Simulation summary

According to r2SCAN meta-GGA, marcasite-type RuN2 has a phonon cutoff energy of 130 meV.